With GGA-PBEsol, we obtain for LiAlTe2 (I-42d) a unit-cell volume of 472.6 Å³ and a number of formula units Z of 4. With r²SCAN, we obtain for Rb3InHfO5 (C2/m) a unit cell volume of 652.8 Å³ and a number of formula units Z of 4. Calculations on Ag₂SnTiTe₄ (Fmm2) with GGA-PBEsol yield a cell volume V of 1034 Å³ and a number of formula units Z of 4. Calculations on HfGa₄ (Cmcm) with GGA-PBE yield a cell volume (20 atoms) of 350.2 Å³ and a volume per atom of 17.51 Å³. Calculations on Ni5IrGa2 (Pbam) with r²SCAN yield a conventional cell volume (Z = 2) of 187.4 Å³. With PET-OMat-S (machine-learned potential), we obtain for MgCdSiGeO₆ (R3) a cell volume V (hexagonal axes) of 293.2 Å³ and a number of formula units Z of 3. Calculations on YNbO₄ (P2/c) with r²SCAN yield a conventional cell volume (Z = 2) of 146.7 Å³. Calculations on KLiTlSb (R3m) with HSE06 yield a volume of the unit cell (hexagonal axes, 12 atoms) of 395.3 Å³. Calculations on Ruddlesden-Popper Sr₂MoO₄ with r²SCAN yield a volume of the unit cell of 198.4 Å³ and a number of atoms in the cell of 14. Calculations on NaZnAsO₄ (I4̄) with GGA-PBEsol yield a unit cell volume (14 atoms) of 201.1 Å³ and a volume per atom of 14.36 Å³. With r²SCAN, we obtain for Sc₂Ag₃Ge₃ (Amm2) a unit cell volume of 582.4 Å³ and a number of atoms in the cell of 32. Calculations on TaCo₂ (Fd3̄m) with LDA (remark: doubtful) yield a volume of the conventional unit cell (24 atoms) of 285.8 Å³ and a volume per atom of 11.91 Å³. With GGA-PBE, we obtain for NdCuSe₂ (P2₁/c) a unit-cell volume of 364.0 Å³, a number of atoms in the cell of 16 and a volume per atom of 22.75 Å³. Calculations on WMoGeSi₃ (P4mm) with GGA-PBEsol yield a conventional cell volume of 82.32 Å³ and a number of formula units Z of 1. With PET-OMAD-S (machine-learned potential), we obtain for Ti3NbAl4 (C2/m) a volume of the conventional unit cell of 254.7 Å³ and a number of formula units Z of 2. With HSE06, we obtain for In₂S (P3̄m1) a unit cell volume of 77.70 Å³ and a number of atoms in the cell of 3.